LAK gives ZnSiN2 (No. 156) a volume of the unit cell of 42.98 Å³ and a number of formula units Z of 1. CHGNet 0.3.0 (machine-learned potential) predicts that Ti5Ru (Cmmm) (remark: doubtful: it relaxed to a cell whose proportions differ from the given one's by over 8%) has a unit cell volume (12 atoms) of 197.1 Å³. SevenNet-l3i5+D3(BJ) (machine-learned potential) predicts that Pb3HfTi2O9 (No. 8) has a unit cell volume (Z = 2) of 397.1 Å³. PBEsol predicts that Cs2K2Na4TeSe3 (No. 6) has a unit cell volume of 387.9 Å³ and a number of formula units Z of 1.